Calculated properties

[HSE06] LiSr4AgAs2Se2 (No. 59): volume of the conventional unit cell (20 atoms) = 540.0 Å³, volume per atom = 27.00 Å³
[r2SCAN] In3GaP2Sb2 (No. 5): unit cell volume = 455.8 Å³, number of atoms in the cell = 16, volume per atom = 28.49 Å³
[HSE06] TiCrRu2Ir4 (No. 123): conventional cell volume (Z = 1) = 108.6 Å³
[SG4] ordered PbSe0.5S1.5 (No. 6): unit cell volume = 161.1 Å³, number of atoms in the cell = 6
[r2SCAN] KAg3HfTe4 (No. 215): volume of the unit cell (Z = 1) = 319.2 Å³
[MACE-MPA-0 (machine-learned potential)] Re3Pd5 (No. 25): unit cell volume (Z = 1) = 119.8 Å³
[r²SCAN+U+rVV10] BiTiO3 (No. 62): volume of the unit cell = 247.4 Å³, number of formula units Z = 4
[PBEsol] Au3GaAlSb5 (R3m): volume of the unit cell (hexagonal axes) = 859.2 Å³, number of formula units Z = 3
[rev-vdW-DF2] NS3F (No. 7): cell volume = 200.3 Å³, number of atoms in the cell = 10
[r2SCAN] Lu2RuO6 (No. 142): unit cell volume (Z = 8) = 873.4 Å³
[r²SCAN+rVV10] SmInN2 (No. 166): unit cell volume (hexagonal axes) = 170.9 Å³, number of formula units Z = 3, volume per atom = 14.24 Å³
[SevenNet-0 (machine-learned potential)] BaPbGe2O6 (P4/mmm): cell volume V = 122.5 Å³, number of formula units Z = 1
[rSCAN] Au (Fm-3m): unit-cell volume = 71.11 Å³, number of atoms in the cell = 4, volume per atom = 17.78 Å³
[SevenNet-0 (machine-learned potential)] Li2CdSn (No. 216): unit cell volume = 322.4 Å³, number of atoms in the cell = 16
[r2SCAN] ZnAlON (No. 29): unit cell volume (16 atoms) = 176.2 Å³
[r²SCAN+rVV10] CaCo4Sn2Sb10 (No. 1): unit cell volume (Z = 1) = 373.7 Å³, volume per atom = 21.98 Å³
[r2SCAN] Lu2Sc2N2O3 (Cm): volume of the unit cell (Z = 2) = 242.2 Å³
[PET-MAD-S 1.6 (machine-learned potential)] Pt10In2CS (No. 47) (remark: doubtful: it relaxed to a cell whose proportions differ from the given one's by over 8%): volume of the conventional unit cell (Z = 1) = 215.1 Å³
[r2SCAN] BaCa2Ag2Sn2 (No. 166): volume of the conventional unit cell (hexagonal axes) = 630.4 Å³, number of formula units Z = 3, volume per atom = 30.02 Å³
[r2SCAN] Sc2Fe3Be (No. 194): conventional cell volume (12 atoms) = 168.6 Å³, volume per atom = 14.05 Å³
[PET-OMAD-S (machine-learned potential)] BeZnS2 (I-42d): volume of the conventional unit cell (16 atoms) = 263.6 Å³, volume per atom = 16.48 Å³
[optB88-vdW] B6P (No. 166): unit-cell volume (hexagonal axes) = 368.8 Å³, number of atoms in the cell = 42
[r2SCAN] monoclinic Y2O3 (No. 12): volume of the conventional unit cell = 412.5 Å³, number of formula units Z = 6
[vdW-DF-cx] C14 ScFe2 (P63/mmc): cell volume (12 atoms) = 160.7 Å³